Calculated properties

ordered In0.5Al0.5Sb [P-4m2], (001) slab, a half-occupied layer of In termination above Sb
functional: r2SCAN+rVV10
empty surface states below conduction bottom: 0.37 eV
tensile surface stress averaged over directions: 0.5 N/m

TbO(OH) [P21/m], (100) surface, ending in H over 2 O
functional: r2SCAN
remark: 4f levels left out
empty surface states below conduction bottom: 0.26 eV
tensile surface stress averaged over directions: 1.6 N/m

TaSbO4 [Pnna], (110) surface, ending in O over O, O, Ta and O
functional: r2SCAN
empty surface states below conduction bottom: 0.20 eV
tensile surface stress averaged over directions: -0.7 N/m

NiSO4 [Cmcm], (001) surface, ending in half a plane of Ni over O
functional: r2SCAN+U
empty surface states below conduction bottom: 1.10 eV
tensile surface stress averaged over directions: -0.3 N/m

ordered Sn0.25Ge0.5Si0.25 [I-42d], (101) slab, a half-occupied layer of Ge termination above Sn
functional: r2SCAN
empty surface states below conduction bottom: 0.49 eV
tensile surface stress averaged over directions: 2.3 N/m

Ba1 H4 Mg1 [Cmcm], (100) slab, Ba1 H4 Mg1 termination above Ba1 H4 Mg1
functional: r2SCAN
empty surface states below conduction bottom: 0.28 eV
tensile surface stress averaged over directions: 0.4 N/m

Rh1 Sc1 Te1 [F-43m], (110) slab, Rh1 Sc1 Te1 termination above Rh1 Sc1 Te1
functional: r2SCAN
empty surface states below conduction bottom: 0.49 eV
tensile surface stress averaged over directions: 1.1 N/m

Ba3LaIrO6 [R-3c], (01-12) surface, ending in half a plane of BaLa over O
functional: r2SCAN
remark: The ionisation energy lies outside the usual range, so it may be wrong
empty surface states below conduction bottom: 1.70 eV
tensile surface stress averaged over directions: 0.5 N/m

Sr4Ga(CN2)N3 [P21/c], (001) surface, ending in half a plane of Sr over half a plane of Sr, N, 2 N, Sr, SrGaCN, N, N, SrGaCN, Sr, 2 N, N and 2 Sr
functional: r2SCAN
empty surface states below conduction bottom: 0.78 eV
tensile surface stress averaged over directions: -0.1 N/m